formula & symmetry & case & functional & remark & result \\
\hline
copper nickel telluride (CuNiTe2) & P-4m2 & - & r²SCAN+rVV10 & - & interband contribution to ε2 at 3 eV 5.6; interband contribution to ε2 at 5 eV 7.2 \\
bismuth nickel scandium oxide (BiNi2ScO6) & R3 & - & r²SCAN+U & - & shear modulus 78.7 GPa; tensile modulus 205 GPa; Poisson's ratio ν 0.30; ρ_calc 6.83 g/cm^3; incompressibility K 170 GPa; AU 0.08 \\
intermetallic Ca8Mg2NiPt & Imm2 & - & r2SCAN & - & heat of formation -0.25 eV/atom \\
intermetallic Sc5Pt6In & Immm & - & r2SCAN & - & DOS at the Fermi level 0.47 per eV per atom \\
intermetallic VCrNi8 & P4/m & - & mBEEF & - & average volume per atom 10.5 Å3/atom \\
intermetallic Ti8VCo & P4/m & - & r2SCAN & - & largest site-resolved magnetic moment 2.12 Bohr magnetons; net magnetization 0.00 T; abs(P(EF)) 3 %; energy change from FM to the most stable non-FM ordering -84 meV per magnetic atom \\
TeSe5 & C2 & arsenic-on-selenium substitution, 2b site (0, 0.95, 0.5), under growth conditions most favorable to the defect & r²SCAN+rVV10 with HSE06 band edges & - & defect formation energy ΔHD,q (q = -1, EF = EV) 1.21 eV \\
ordered In0.6Ga0.4N & I-4m2 & - & MACE-MPA-0 (machine-learned potential) & - & heat of formation -0.14 eV/atom \\
lutetium gallium aluminum phosphide (LuGa2Al4P7) & Imm2 & - & r2SCAN & - & average volume per atom 21.5 Å3/atom \\
MnSiPO & Pmc21 & - & r2SCAN & - & shear modulus 34.1 GPa; tensile modulus 86.2 GPa; Poisson's ratio ν 0.26; ρ_calc 3.29 g/cm^3; incompressibility K 60.2 GPa; AU 1.2 \\
AlB2-type MnB2 & P6/mmm & at 600 K & r2SCAN & metallic, and in good metals electrons carry most of the heat; by PBEsol, their part is 27 W/(m K) at 300 K; the lattice part leaves out scattering by electrons, so may be too high & lattice thermal conductivity along the a axis 36 W/m-K; lattice thermal conductivity along the b axis 36 W/m-K; lattice thermal conductivity along the c axis 21 W/m-K \\
monoclinic CePO4 & - & - & PBE0 & - & calculated band gap Eg 5.47 eV \\